First-principles data

[r²SCAN with HSE06 band edges] AgCuCdSiS4 (space group I-4), Cu vacancy, in the growth that favours it most: formation energy with Fermi level at valence band top (charge 0) = 1.01 eV, formation energy with Fermi level at valence band top (charge -1) = 1.16 eV
[r²SCAN with HSE06 band edges] corundum-type Mg4Ta2O9, Al at the Mg position, Wyckoff position 4d (1/3, 2/3, 0.31), most favorable growth conditions for the defect (remark: further charges may be stable): formation energy with Fermi level at valence band top (charge +1) = -3.77 eV, formation energy with Fermi level at valence band top (charge 0) = 1.09 eV, formation energy with Fermi level at valence band top (charge -1) = 7.06 eV
[r²SCAN+rVV10 with HSE06 band edges] CdSe (space group P63mc), Y on Cd's site, site 2a at 0 0 0, in the growth that favours it most: formation energy with Fermi level at valence band top (charge +1) = -0.50 eV, formation energy with Fermi level at valence band top (charge 0) = 1.04 eV
[r²SCAN+rVV10 with HSE06 band edges] K3AlAs2 (space group P-1), vanadium at the Al position, 2i, frac. coords. 0.17 0.11 0.51, growth conditions minimizing the defect's E_form: formation energy with Fermi level at valence band top (charge +2) = -0.78 eV, formation energy with Fermi level at valence band top (charge +1) = -0.44 eV, formation energy with Fermi level at valence band top (charge 0) = 0.45 eV, formation energy with Fermi level at valence band top (charge -1) = 2.14 eV, formation energy with Fermi level at valence band top (charge -2) = 3.41 eV
[r²SCAN+rVV10 with HSE06 band edges] C17H16N2 (space group P-1), O at the N position, Wyckoff position 2i (0.17, 0.87, 0.19), chemical potentials set by the decomposition products: formation energy with Fermi level at valence band top (charge +1) = 0.06 eV, formation energy with Fermi level at valence band top (charge 0) = 0.98 eV, formation energy with Fermi level at valence band top (charge -1) = 4.30 eV
[r²SCAN+rVV10 with HSE06 band edges] BaGaAlTe4 (space group P4/nbm), Ga vacancy defect, in the growth environment that most promotes this defect (remark: further charges may be stable): formation energy with Fermi level at valence band top (charge +2) = 1.07 eV, formation energy with Fermi level at valence band top (charge +1) = 1.40 eV, formation energy with Fermi level at valence band top (charge -1) = 2.88 eV, formation energy with Fermi level at valence band top (charge -2) = 4.11 eV, formation energy with Fermi level at valence band top (charge -3) = 5.80 eV
[r²SCAN with HSE06 band edges] Ba2Ge (space group Pnma), Na on Ba's site, site 4c at 0.15 0.25 0.58, in the growth that favours it most: formation energy with Fermi level at valence band top (charge 0) = 0.41 eV, formation energy with Fermi level at valence band top (charge -1) = 0.42 eV
[r²SCAN+rVV10 with HSE06 band edges] RbAuBr4 (space group P21/c), Au self-interstitial, chemical potentials set by the host's decomposition products (remark: further charges may be stable): formation energy with Fermi level at valence band top (charge +3) = 0.06 eV, formation energy with Fermi level at valence band top (charge +2) = -0.44 eV, formation energy with Fermi level at valence band top (charge +1) = -0.38 eV, formation energy with Fermi level at valence band top (charge -1) = 3.46 eV
[r²SCAN with HSE06 band edges] beta-B2O3 (space group Cmc21), F on O's site, site 4a at 0 0.25 0.93, in the growth that favours it most (remark: further charges may be stable): formation energy with Fermi level at valence band top (charge +1) = -3.21 eV, formation energy with Fermi level at valence band top (charge -1) = 8.58 eV
[r²SCAN with HSE06 band edges] Li5TaO5 (space group C2/m), Ta vacancy, in the growth that favours it most (remark: further charges may be stable): formation energy with Fermi level at valence band top (charge 0) = 5.39 eV, formation energy with Fermi level at valence band top (charge -1) = 7.39 eV, formation energy with Fermi level at valence band top (charge -2) = 9.35 eV, formation energy with Fermi level at valence band top (charge -3) = 12.07 eV, formation energy with Fermi level at valence band top (charge -4) = 15.42 eV, formation energy with Fermi level at valence band top (charge -5) = 19.20 eV
[r²SCAN+rVV10 with HSE06 band edges] Ba2SiSe4 (space group P21/m), Tm at the Ba position, 2e site, x = 0.21, y = 0.25, z = 0.04, in the growth limit that most favours the defect: formation energy with Fermi level at valence band top (charge +1) = -0.64 eV, formation energy with Fermi level at valence band top (charge -1) = 4.51 eV, formation energy with Fermi level at valence band top (charge -2) = 7.57 eV, formation energy with Fermi level at valence band top (charge -3) = 10.12 eV
[r²SCAN+rVV10 with HSE06 band edges] C28H16Cu2FeN12 (space group P-1), Si at the N position, Wyckoff position 2i (0.12, 0.09, 0.86), chemical potentials set by the decomposition products: formation energy with Fermi level at valence band top (charge 0) = 5.34 eV, formation energy with Fermi level at valence band top (charge -1) = 6.77 eV
[r²SCAN with HSE06 band edges] Ba3CdTa2O9 (space group P-3m1), Li at the Cd position, in the growth environment that most promotes this defect (remark: further charges may be stable): formation energy with Fermi level at valence band top (charge -1) = 1.88 eV
[r²SCAN with HSE06 band edges] Ba2MgSi2O7 (space group C2/c), Mg vacancy defect, in the growth environment that most promotes this defect: formation energy with Fermi level at valence band top (charge +2) = 2.47 eV, formation energy with Fermi level at valence band top (charge +1) = 3.58 eV, formation energy with Fermi level at valence band top (charge -1) = 5.95 eV, formation energy with Fermi level at valence band top (charge -2) = 8.55 eV
[r²SCAN with HSE06 band edges] PtF4 (space group Fdd2), interstitial H atom, in the growth environment that most promotes this defect: formation energy with Fermi level at valence band top (charge +1) = -1.26 eV, formation energy with Fermi level at valence band top (charge 0) = 0.43 eV
[r²SCAN with HSE06 band edges] ZnGaON (space group Pca21), S on N's site, in equilibrium with the phases into which the crystal would decompose: formation energy with Fermi level at valence band top (charge 0) = 2.33 eV
[r²SCAN with HSE06 band edges] Cu3PSe2S2 (space group Pmn21), S self-interstitial, in the growth environment that most promotes this defect (remark: further charges may be stable): formation energy with Fermi level at valence band top (charge 0) = 1.91 eV, formation energy with Fermi level at valence band top (charge -2) = 5.80 eV
[r²SCAN with HSE06 band edges] SiO2 (space group I-42d), O vacancy, in the growth that favours it most (remark: further charges may be stable): formation energy with Fermi level at valence band top (charge 0) = 1.04 eV
[r²SCAN with HSE06 band edges] Ruddlesden–Popper Nd2Ti2O5S2, Ti vacancy defect, in the growth environment that most promotes this defect: formation energy with Fermi level at valence band top (charge 0) = 6.33 eV, formation energy with Fermi level at valence band top (charge -4) = 7.63 eV
[r²SCAN with HSE06 band edges] CuInW2O8 (space group C2/c), F at the O position, Wyckoff site 8f, x = 0.13, y = 0.32, z = 0.1, optimal growth conditions for forming this defect: formation energy with Fermi level at valence band top (charge +1) = 0.36 eV, formation energy with Fermi level at valence band top (charge 0) = 1.58 eV, formation energy with Fermi level at valence band top (charge -1) = 2.95 eV
[r²SCAN with HSE06 band edges] NaBaP3O9 (space group P212121), Na self-interstitial, in the growth environment that most promotes this defect (remark: further charges may be stable): formation energy with Fermi level at valence band top (charge +1) = -3.38 eV
[r²SCAN+rVV10 with HSE06 band edges] AgGa2AsSe2 (space group I-4m2), Ag vacancy defect, in the growth environment that most promotes this defect (remark: further charges may be stable): formation energy with Fermi level at valence band top (charge -1) = 0.69 eV
[r²SCAN+rVV10 with HSE06 band edges] Cu2GaAlTe4 (space group I-4), Te vacancy defect, in the growth environment that most promotes this defect (remark: further charges may be stable): formation energy with Fermi level at valence band top (charge +2) = 2.50 eV, formation energy with Fermi level at valence band top (charge +1) = 3.12 eV, formation energy with Fermi level at valence band top (charge 0) = 2.41 eV, formation energy with Fermi level at valence band top (charge -1) = 3.37 eV, formation energy with Fermi level at valence band top (charge -2) = 4.29 eV, formation energy with Fermi level at valence band top (charge -3) = 6.21 eV
[r²SCAN with HSE06 band edges] SrP2 (space group P21/c), C at the P position, 4e site, x = 0.16, y = 0.69, z = 0.33, in the growth limit that most favours the defect: formation energy with Fermi level at valence band top (charge +1) = 2.10 eV, formation energy with Fermi level at valence band top (charge 0) = 2.28 eV, formation energy with Fermi level at valence band top (charge -1) = 3.15 eV
[r²SCAN with HSE06 band edges] SrTiO3 (space group P4mm), Ti-on-Sr antisite, in the growth environment that most promotes this defect (remark: further charges may be stable; By its imaginary polar vibration the perfect crystal would distort at 0 K, and these numbers are for the undistorted form): formation energy with Fermi level at valence band top (charge +2) = -4.37 eV, formation energy with Fermi level at valence band top (charge +1) = -1.77 eV
[r²SCAN+rVV10 with HSE06 band edges] Ba3As14 (space group P21/c), Sn at the As position, 4e site, x = 0.34, y = 0.72, z = 0.72, in the growth limit that most favours the defect (remark: further charges may be stable): formation energy with Fermi level at valence band top (charge +1) = 1.22 eV, formation energy with Fermi level at valence band top (charge 0) = 0.95 eV, formation energy with Fermi level at valence band top (charge -1) = 1.33 eV
[r²SCAN+rVV10 with HSE06 band edges] HgCd2Te2Se (space group Cmc21), F at the Se position, in the growth environment that most promotes this defect: formation energy with Fermi level at valence band top (charge +1) = 0.39 eV, formation energy with Fermi level at valence band top (charge -1) = 2.05 eV
[r²SCAN with HSE06 band edges] BaPd2S4 (space group P21/m), Cl on S's site, site 2e at 0.8 0.25 0.51, in the growth that favours it most: formation energy with Fermi level at valence band top (charge +1) = 0.58 eV, formation energy with Fermi level at valence band top (charge 0) = 1.32 eV, formation energy with Fermi level at valence band top (charge -1) = 2.60 eV
[r²SCAN with HSE06 band edges] BaPt2S3 (space group P41212), interstitial H atom, in the growth environment that most promotes this defect: formation energy with Fermi level at valence band top (charge +1) = 0.55 eV, formation energy with Fermi level at valence band top (charge 0) = 1.80 eV, formation energy with Fermi level at valence band top (charge -1) = 3.13 eV
[r²SCAN with HSE06 band edges] MgZn4S5 (space group P3m1), Zn-on-S antisite, Wyckoff 1b, x = 1/3, y = 2/3, z = 0.82, at the chemical potential limit most favourable to the defect: formation energy with Fermi level at valence band top (charge +2) = -0.64 eV, formation energy with Fermi level at valence band top (charge +1) = 1.04 eV, formation energy with Fermi level at valence band top (charge 0) = 3.04 eV, formation energy with Fermi level at valence band top (charge -1) = 5.92 eV, formation energy with Fermi level at valence band top (charge -2) = 9.37 eV
[r²SCAN+rVV10 with HSE06 band edges] Cd3BeSe4 (space group P-43m), Cd vacancy defect, in the growth environment that most promotes this defect (remark: further charges may be stable): formation energy with Fermi level at valence band top (charge +2) = 1.13 eV, formation energy with Fermi level at valence band top (charge 0) = 1.85 eV, formation energy with Fermi level at valence band top (charge -1) = 2.47 eV, formation energy with Fermi level at valence band top (charge -2) = 3.60 eV
[r²SCAN with HSE06 band edges] GaGeO3 (space group P-31m), Ga vacancy defect, in the growth environment that most promotes this defect: formation energy with Fermi level at valence band top (charge -2) = 10.84 eV, formation energy with Fermi level at valence band top (charge -3) = 13.35 eV